DFT results

compound	symmetry	functional	cell volume per atom [Å^3/atom]
MnHg$_2$In$_4$Sn$_2$	P2/m	r2SCAN	25
Li$_3$Zr$_4$Pt$_4$In$_3$Sn	R3m	r2SCAN+rVV10	18